First-principles data

crystal  symmetry  functional  result
ZrLi$_2$F$_6$  P$\bar{3}$1m, no. 162  HSE06+D3  unit cell volume (Z = 1) 97.02 Å³; volume per atom 10.78 Å³
Cr$_8$NbTaHf$_2$  P$\bar{4}$m2, no. 115  MACE-MPA-0 (machine-learned potential)  unit cell volume 174.7 Å³; number of formula units Z 1; volume per atom 14.56 Å³
TaSc$_4$P$_5$  Immm, no. 71  DFT (r2SCAN)  unit cell volume 360.5 Å³; number of atoms in the cell 20
SnHfO$_4$  C2/m, no. 12  DFT-PBEsol  unit cell volume 332.0 Å³; number of atoms in the cell 24
Zr$_3$Te$_2$  I4/mmm, no. 139  HSE06+D3(BJ)  unit cell volume (10 atoms) 232.3 Å³; volume per atom 23.23 Å³
Mn$_7$Er$_2$P$_4$  Pmn2$_1$, no. 31  DFT-PBE  unit cell volume (Z = 2) 358.8 Å³
InAsSe$_3$  C2/m, no. 12  r2SCAN+rVV10  unit cell volume (20 atoms) 586.8 Å³; volume per atom 29.34 Å³
La$_2$Mg$_3$Ba  P4/mmm, no. 123  DFT (LDA)  unit cell volume 187.9 Å³; number of atoms in the cell 6
rock-salt YTe  Fm$\bar{3}$m, no. 225  DFT-PBEsol  unit cell volume (8 atoms) 224.8 Å³
Ga2PF  R3m  rev-vdW-DF2  unit cell volume (hexagonal axes) 220.1 Å³; number of formula units Z 3
InNi$_3$C  Pm$\bar{3}$m, no. 221  DFT (r2SCAN)  unit cell volume (Z = 1) 56.51 Å³; volume per atom 11.30 Å³
TlSrSb  Pnma, no. 62  r2SCAN+rVV10  unit cell volume 394.0 Å³; number of atoms in the cell 12
YAsO$_4$  P2$_1$/c, no. 14  DFT (r2SCAN)  unit cell volume (Z = 4) 296.6 Å³
Sn$_2$GeSi  P$\bar{4}$m2, no. 115  DFT-PBEsol  unit cell volume 111.3 Å³; number of formula units Z 1
GaSnPN4  I-4  DFT (r2SCAN)  unit cell volume (14 atoms) 174.6 Å³; volume per atom 12.47 Å³
CdCl$_2$  P$\bar{3}$m1, no. 164  DFT (LDA)  unit cell volume (Z = 1) 68.68 Å³
GaLiNa$_2$I$_4$  I4/mmm, no. 139  hybrid DFT (HSE06)  unit cell volume 531.7 Å³; number of formula units Z 2
GaPd$_2$Mg  Fm$\bar{3}$m, no. 225  hybrid DFT (HSE06)  unit cell volume (Z = 4) 240.2 Å³
pseudobrookite TiSc$_2$O$_5$  -  DFT-PBEsol  unit cell volume (32 atoms) 396.8 Å³
PbMnSc  P6$_3$/mmc, no. 194  MACE-MPA-0 (machine-learned potential)  unit cell volume 124.9 Å³; number of formula units Z 2; volume per atom 20.81 Å³
PbGeSi$_4$C$_4$Sn$_2$  Cm, no. 8  PET-OMAD-S (machine-learned potential)  unit cell volume (Z = 2) 406.4 Å³
Ti$_2$Nb$_2$CN$_3$  Pm, no. 6  SevenNet-l3i5 (machine-learned potential)  unit cell volume 86.19 Å³; number of atoms in the cell 8; volume per atom 10.77 Å³
LiOH·H2O  Cmc21  r2SCAN+D4  unit cell volume 179.5 Å³; number of atoms in the cell 24
Ga$_4$Co$_5$W  P4/mmm, no. 123  DFT (r2SCAN)  unit cell volume 120.3 Å³; number of formula units Z 1; volume per atom 12.03 Å³
Co2ZnGe  Fm-3m  r2SCAN+rVV10  unit cell volume 182.4 Å³; number of formula units Z 4; volume per atom 11.40 Å³
YNbCo4B4  P4/mmm  DFT (r2SCAN)  unit cell volume 106.2 Å³; number of formula units Z 1
In$_3$Lu$_2$P$_5$  P2/m, no. 10  r2SCAN+rVV10  unit cell volume 464.8 Å³; number of atoms in the cell 20; volume per atom 23.24 Å³
SnMnAs$_2$  I$\bar{4}$2d, no. 122  DFT (r2SCAN)  unit cell volume (16 atoms) 421.8 Å³; volume per atom 26.36 Å³
Zn2PbGeAs4  I-4  DFT (r2SCAN)  unit cell volume 392.6 Å³; number of atoms in the cell 16
Ruddlesden-Popper PbBa$_2$O$_4$  -  r2SCAN+D3(BJ)  unit cell volume 246.6 Å³; number of formula units Z 2; volume per atom 17.61 Å³
HfZrO4  Pmmn  rev-vdW-DF2  unit cell volume (12 atoms) 133.3 Å³
Pt3In  I4/mmm  r2SCAN+SOC  unit cell volume (Z = 2) 130.3 Å³; volume per atom 16.29 Å³